DFT results

crystal	symmetry	system	functional	remark	result
Ni5InGa2	No. 139	-	r2SCAN	-	mean Bader charge on nickel atoms -0.24 e; mean Bader charge on indium atoms 0.52 e; mean Bader charge on gallium atoms 0.34 e
CuBeSe2	No. 122	-	PET-OMat-S (machine-learned potential)	-	C44 18.76 GPa; ν_H 0.399; polycrystalline longitudinal sound velocity 4.214 km s⁻¹; polycrystalline shear wave velocity 1.728 km s⁻¹; elastic-constant Debye temperature T_D 218.3 K
CsCe2S4	No. 62	-	r²SCAN+rVV10	-	centroid of the occupied S 3p PDOS (E_F = 0) -2.30 eV
Na3CoMn3S8	No. 166	-	r2SCAN	-	DOS(E_F) 0.33 per eV per atom
CoIrZnAl	No. 216	-	r2SCAN	-	unscreened plasma frequency 5.11 eV; Fermi-surface rms average of v_F 7.49 ×10⁵ m/s; ρ_0 × λ 14.3 ×10⁻¹⁶ Ω m²
ScZr6In	No. 187	-	r2SCAN	-	Sc-site V_zz 1.50 ×10²¹ V/m²; electric field gradient asymmetry η at the scandium nucleus 0.00; magnitude of C_Q(Sc) 7.99 MHz; Sc NQR frequency ν_NQR (highest line) 1.71 MHz; In-site V_zz -1.62 ×10²¹ V/m²; electric field gradient asymmetry η at the indium nucleus 0.00
CuGa5Te8	No. 111	T = 300 K	r²SCAN+rVV10	-	phonon frequency below which 50% of the heat is carried for a grain size of 100 nm 42 cm⁻¹; phonon frequency below which 90% of the heat is carried for a grain size of 100 nm 74 cm⁻¹
LaPTe	No. 11	-	r²SCAN+rVV10	-	per-atom electron population of the occupied Te(5s) states 1.7; centroid of the occupied Te 5s PDOS (E_F = 0) -10.29 eV; per-atom electron population of the occupied Te(5p) states 4.4; centroid of the occupied Te 5p PDOS (E_F = 0) -1.93 eV
Ca2CuO3	No. 71	-	RPBE	-	isotropic shear modulus 54.0 GPa; isotropic modulus of elasticity E 137 GPa; isotropic Poisson ratio ν 0.270; C11 160 GPa; C12 23.0 GPa; C13 40.6 GPa
Cr2Mn3Al	No. 123	-0.75% (100) biaxial strain	r2SCAN	-	c-axis length 8.460 angstrom; ρ_calc 7.392 g cm⁻³; nearest-neighbor distance averaged over all atoms 2.388 angstrom; d_min(Mn–first shell) 2.342 angstrom; maximum first-shell Mn–neighbour separation r_max 2.820 angstrom; ε_⊥ (normal to the (100) plane) 0.467 %
ordered Al0.5Ga0.5N	No. 156	ordered P3m1 structure with 12% unlike-atom pairs	WC	doubtful: it includes the strain energy of another functional's geometry	formation energy per atom -0.98 eV/atom
PtNi2Ga	No. 119	-	MACE-MPA-0 (machine-learned potential)	-	incompressibility 189 GPa
Sr2MnMoO6	No. 87	-	r²SCAN+U	-	Sr-site V_zz -6.14 ×10²¹ V/m²; electric field gradient asymmetry η at the strontium nucleus 0.00; magnitude of C_Q(Sr) 45.3 MHz; Sr NQR frequency ν_NQR (highest line) 7.54 MHz; Mn-site V_zz 0.32 ×10²¹ V/m²; electric field gradient asymmetry η at the manganese nucleus 0.12
Ca3V2O8	No. 166	-	r²SCAN + SOC	-	valence-band spin splitting 0.00 meV; spin-splitting parameter α of the valence band 0.00 eV Å; magnitude of the conduction-band spin splitting 0.00 meV; conduction-band spin-splitting coefficient α 0.00 eV Å
rock-salt LiH	-	Cr substitutional on Li	HSE06	-	ε(5+/4+) − E_v 0.04 eV; E_c − ε(5+/4+) 3.93 eV; ε(4+/2+) − E_v 0.13 eV; E_c − ε(4+/2+) 3.84 eV; ε(2+/+) − E_v 2.25 eV; E_c − ε(2+/+) 1.72 eV
Sr6In2P	No. 14	-	r2SCAN	-	minimum Sr–P interatomic distance 2.91 angstrom; minimum Sr–In interatomic distance 3.58 angstrom